Calculated properties

formula; symmetry; case; experimental value; functional; remark; result
orthorhombic YAgCuIn; Imm2; -; -; HSE12s; -; computed band gap 0.00 eV
cubic Cs2PuCl6; Fm-3m; -; -; HSE06; -; computed minimum direct band gap 3.20 eV
triclinic Mg2MnN3; P-1; uniaxially strained by -2% along [001]; -; SOGGA11; -; net magnetic moment μ 0.00 μB/atom
monoclinic Y5HfSb6; C2/m; -; -; r2SCAN+rVV10; -; "reflectance at 450 nm 40 %; reflectance at 550 nm 42 %; reflectance at 633 nm 42 %; reflectance at 650 nm 41 %"
monoclinic MgCoP4O12; C2/c; -; -; r2SCAN+U; -; net magnetic moment μ 0.00 μB/atom
orthorhombic MgZr3NiIr2Al2; Amm2; -; -; r2SCAN; -; computed E_g (with SOC) 0.00 eV
monoclinic Ag3HfF7; Cm; -; -; r2SCAN; without LO-TO splitting; highest optical phonon frequency at Γ 555 1/cm
cubic Kr; Im-3m; -; Kr (solid, Fm-3m): electron mass = 0.5 m_e (from Wannier series of methyl iodide impurity, impurity absorption spectra); rVV10; -; electron band mass 0.43 m0
PbCu2(TeO3)2Cl2; P21; -; -; r2SCAN; -; compression modulus 47 GPa
SrNi2Ga2; Fddd; -; -; r2SCAN; -; "number of electrons in occupied 3d states per Ni atom 8.9; occupied Ni 3d band center relative to the Fermi level -1.88 eV; number of electrons in occupied 4s states per Ga atom 1.4; occupied Ga 4s band center relative to the Fermi level -6.49 eV; number of electrons in occupied 4p states per Ga atom 2.5; occupied Ga 4p band center relative to the Fermi level -2.55 eV"
Mg2MnPd9; P4/mmm; -; -; r2SCAN; -; "main component V_zz of the EFG tensor at Mg 0.02 ×10²¹ V/m²; main component V_zz of the EFG tensor at Mn -0.26 ×10²¹ V/m²; EFG asymmetry (Mn) 0.00; size of the Mn NMR quadrupolar coupling C_Q 2.07 MHz; position of the highest-frequency peak in the manganese NQR spectrum 0.622 MHz"
tetragonal Ag2ZnSiTe4; I-4; temperature: 300; -; r2SCAN; -; c-axis lattice thermal conductivity at 300 K from the Boltzmann transport equation with r2SCAN 1.20 W/m·K
tetragonal V3CrMn2; P4/mmm; -; -; r2SCAN; -; DOS at E_F 0.40 per eV per atom
monoclinic Sc5AsTe5; C2/m; -; -; r2SCAN+rVV10; -; "unscreened free-carrier plasma energy ħω_p 3.07 eV; smallest principal Drude plasma energy ħω_p 2.68 eV; first (lowest) plasmon energy 1.01 eV; width of the transparent region above the plasmon frequency 0.00 eV; α_s (opaque sample) 65 %; fraction of daylight transmitted by a 10-nm-thick film 43 %"
orthorhombic Fr2GeAs2; Ibam; -; -; r2SCAN+rVV10; -; "minimum germanium–arsenic bond distance d_min 2.47 Å; minimum francium–arsenic bond distance d_min 3.67 Å"
monoclinic BaYbCo4O7; Cc; -; -; r2SCAN+U; -; "electron effective mass along the b axis 14 m0; m_e* along a 36 m0"
trigonal CoNi2Ga6; P-3m1; -; -; r2SCAN; -; "d ln μ/d ln V of the magnetic moment μ 14.2; bulk modulus B 122 GPa"
α-Al2O3; R-3c; N_O-Zr_Al; -; PBE0; -; "E_bind for N_O[1+] + Zr_Al[1+] -> (N_O–Zr_Al)[2+] (> 0 is attractive) -0.05 eV; E_bind for N_O[0] + Zr_Al[1+] -> (N_O–Zr_Al)[1+] (> 0 is attractive) 0.12 eV; E_bind for N_O[1-] + Zr_Al[1+] -> (N_O–Zr_Al)[0] (> 0 is attractive) 0.93 eV; E_bind for N_O[1-] + Zr_Al[0] -> (N_O–Zr_Al)[1-] (> 0 is attractive) 0.16 eV; E_bind for N_O[1-] + Zr_Al[1-] -> (N_O–Zr_Al)[2-] (> 0 is attractive) -0.55 eV"
orthorhombic EuSc22HfTe12S24(021) slab; Pmm2; -; -; r2SCAN+rVV10; -; surface energy γ 0.52 J/m2
orthorhombic La3PdSi2; Pnma; -; -; r2SCAN; -; cell volume per atom 27.0 A^3/atom
orthorhombic SrCuN; Pnma; -; -; r2SCAN; -; "Fröhlich α (electrons) 0.517; stabilisation energy of the electron polaron 18 meV; polaron-renormalized electron effective mass 0.30 m0; dimensionless Fröhlich hole–phonon coupling constant 1.44; hole polaron stabilization energy 52 meV; hole effective mass including the polaron correction 2.7 m0"
cubic ordered Hf0.5Ti0.5V2; F-43m; -; -; PBEsol; -; lowest Γ-point phonon frequency excluding acoustic modes (imaginary reported as negative) -82.82 1/cm
hexagonal Zr6FeIn2; P-62m; -; -; r2SCAN; -; "free-carrier plasma frequency 2.74 eV; r.m.s. Fermi speed 2.87 ×10⁵ m/s; resistivity–mean free path product (ρλ) 22.3 ×10⁻¹⁶ Ω m²; lowest plasma frequency ω_p 1.20 eV; highest plasma frequency ω_p in any direction 4.42 eV; ρ_0λ along the best axis 9.56 ×10⁻¹⁶ Ω m²"
Al-Na-O glass (cation ratio Al:Na = 65:35); -; -; -; r2SCAN+rVV10; a learned potential made the glass; "mass density 2.662 g/cm^3; Young's modulus 87.326 GPa; average cation coordination number 4.489; average nearest-neighbor bond length 2.025 Å; energy of formation ΔE_f -2.919 eV atom⁻¹"